tribarium silicate (space group I4/mcm) by mBEEF -> volume of the conventional unit cell (Z = 4) 610.5 Å³
Zn2Y (space group P63/mmc) by r2SCAN meta-GGA -> conventional cell volume 225.5 Å³, number of formula units Z 4, volume per atom 18.79 Å³
Al4Ba (space group I4/mmm) by DFT (PBEsol) -> unit-cell volume (10 atoms) 230.5 Å³
MgTeO4 (space group Cmmm) by r2SCAN meta-GGA -> volume of the conventional unit cell 133.3 Å³, number of formula units Z 2, volume per atom 11.11 Å³
In2EuSi2 (space group P4mm) by PET-OMat-S (machine-learned potential) -> unit cell volume 146.1 Å³, number of formula units Z 1
Cr2MoZrC2 (space group P4mm) by HSE06 hybrid DFT -> unit cell volume (Z = 1) 69.41 Å³
AgPtZn2 (space group P4/mmm) by optB88-vdW -> conventional cell volume 61.76 Å³, number of formula units Z 1, volume per atom 15.44 Å³
zinc telluride (space group P6222) by DFT-LDA -> unit-cell volume (6 atoms) 144.9 Å³, volume per atom 24.15 Å³
calcium metaborate (space group I-4) by HSE06 hybrid DFT -> cell volume 132.0 Å³, number of atoms in the cell 14
Fe2MoNa4As4 (space group P-42m) by r2SCAN+rVV10 -> conventional cell volume 225.6 Å³, number of atoms in the cell 11
HgCdBeTe3 (space group Cm) by TM -> cell volume 356.6 Å³, number of atoms in the cell 12
ZnRu2W (space group P4/mmm) by MACE-MPA-0 (machine-learned potential) -> unit cell volume (Z = 1) 57.52 Å³, volume per atom 14.38 Å³
ThSrCsF7 (space group Imm2) by HSE06 hybrid DFT -> unit-cell volume 400.0 Å³, number of formula units Z 2, volume per atom 20.00 Å³
silicon (space group Ia-3) by Tersoff (force field) -> volume of the conventional unit cell (16 atoms) 293.3 Å³
HfCu2As2 (space group P-3m1) by r2SCAN meta-GGA -> unit cell volume 84.55 Å³, number of formula units Z 1
Zr2MgO5 (space group Cmcm) by r2SCAN meta-GGA -> cell volume V 430.7 Å³, number of formula units Z 4